tetragonal intermetallic Ta2RuPtSn2 (space group #122), at 600 K | r2SCAN | median free path (heat carriers): 41 nm | median speed (heat carriers): 2.4 km/s | median lifetime (heat carriers): 14 ps